DFT results

Within DFT (r2SCAN), RhAl2 intermetallic (I4/mmm) is found to have a formation energy of -0.84 eV/atom.